Simulation summary

Task: estimate the r2SCAN+rVV10 result for CrH₁₆C₈O₂Br₂ [No. 2].
Answer: electron density of states mass 8.9 m_e, effective density of conduction states at 300 K 6.7e+20 per cm³, distance to the next conduction band of its spin 1.60 eV, hole mass 8.2 m_e, hole density of states mass 11 m_e and effective density of valence states at 300 K 9e+20 per cm³

Q: What does r2SCAN+U give for monoclinic manganese(II) metavanadate?
A: The electrons per atom (filled shells, Mn 3d) is 5.1, the band centre from the valence band top (filled shells, Mn 3d) is -2.89 eV, the electrons per atom (filled shells, V 3d) is 2.9, the band centre from the valence band top (filled shells, V 3d) is -4.76 eV, the electrons per atom (filled shells, O 2p) is 4.8 and the band centre from the valence band top (filled shells, O 2p) is -3.93 eV.

Q: What does r2SCAN+rVV10 give for β-Ta₂N(101̄0)/t-ZrO₂(001) (remark: this method failed a lab check: work of separation)?
A: The work of separation is 3.14 J/m².

Q: What does r2SCAN give for ScZrZn [I4mm]?
A: The absorption of a small sphere in water (400 to 700 nm) is 16 μm²/μm³ and the absorption of a small sphere in water (700 to 1350 nm) is 5.5 μm²/μm³.

Q: What does r2SCAN shifted to the HSE06 gap + spin-orbit coupling give for ordered W₀.₅Mo₀.₅Se₂ [No. 187]?
A: The calculated onset above band gap is 0.34 eV, the onset of direct absorption at 10 per μm is 2.10 eV, the direct absorption at 589 nm is 10 per μm and the efficiency of an ideal solar cell 0.5 μm thick by direct absorption is 22.7 %.

Q: What does r2SCAN give for FeTiN₂ [No. 62]?
A: The calculated band gap is 0.0 eV.

Q: What does r2SCAN give for Co₂Sn₁₃ [No. 2]?
A: The states at Fermi level with spin-orbit coupling is 0.36 per eV per atom.

Q: What does HSE06 give for GaAl2In2BAs6 [Cm]?
A: The volume is 23 Å³ per atom.

Task: estimate the r2SCAN result for LaWC2 [Pnma].
Answer: electrons per atom (filled shells, La 5d) 2.0, electrons per atom (filled shells, La 4f) 0.2, band centre from the Fermi level (filled shells, La 4f) -2.40 eV, electrons per atom (filled shells, W 5d) 4.6, electrons per atom (filled shells, C 2p) 3.2 and band centre from the Fermi level (filled shells, C 2p) -3.54 eV

Task: estimate the HSE06 result for Fr₂SrCdAt₆ [No. 14].
Answer: calculated least direct gap 2.47 eV

Q: What does PBEsol give for AuGaTe₂ [No. 122] (remark: without LO-TO splitting)?
A: The highest zone-center phonon frequency is 199 cm⁻¹.

Q: What does r2SCAN give for Na₂PdPtCuAg [No. 2]?
A: The bulk modulus is 84 GPa.

Task: estimate the r2SCAN result for the (114) face of ordered BeTe₀.₇₅Se₀.₂₅ [No. 115] (Be₄Te₃Se termination above Be₄Te₃Se).
Answer: calculated gap at face 2.04 eV

Q: What does r2SCAN give for silver(II) sulphate (AgSO₄) [No. 2]?
A: The mean electron effective mass is 2.50 electron masses.

Task: estimate the r2SCAN result for Na6RhF12 [P-1].
Answer: site moments (Rh) 0.89 μB

Q: What does r2SCAN+rVV10 give for amorphous Hf61Nb39 oxide (remark: a learned potential made the glass)?
A: The Cahill-Pohl minimum thermal conductivity at 300 K is 0.85 W/(m K), the Cahill-Pohl minimum thermal conductivity at high temperature is 0.93 W/(m K), the longitudinal speed of sound is 4.49 km/s and the transverse speed of sound is 2.38 km/s.

Task: estimate the HSE06 result for Ra₂YbWO₆ [No. 225].
Answer: calculated least direct gap 0.71 eV

Task: estimate the a thermal average over PBEsol's bands (fitted to HSE06's, with spin-orbit coupling) result for ilmenite-type magnesium metatitanate.
Answer: holes' conductivity mass on HSE06's bands 3.911 mₑ

Task: estimate the MS0 result for Alᵢ (q = 0) in LaRuPd₂Al₄ [No. 166] (32-atom cell, μi = μi(pure element)) (remark: doubtful: it includes the strain energy of another functional's geometry).
Answer: formation energy 0.8 eV

Task: estimate the PBEsol result for HfNbSi2C4 [P3m1] (-0.75% biaxial strain in the (0001) plane).
Answer: lowest optical phonon at the zone centre (negative if imaginary) 40.85 cm⁻¹

Q: What does r2SCAN+rVV10 give for Cs₄AuSF [No. 107]?
A: The electron mass (in the ab plane) is 0.56 m_e.

Task: estimate the r2SCAN result for Fe₃CoAs₄ [No. 6].
Answer: density 7.87 g/cm³, energy above competing phases 61 meV/atom, cohesive energy 3.89 eV/atom and states at Fermi level 0.34 per eV per atom

Q: What does r2SCAN+rVV10 with HSE06 band edges give for cubic Cs₂TeBr₆(111)/orthorhombic SnS(100)?
A: The valence offset (film less substrate) is -1.70 eV.

Task: estimate the r2SCAN result for Ca₂Rh₄PtB₄ [No. 69].
Answer: resistivity times mean free path along worst axis 80.6 ×10⁻¹⁶ Ω m²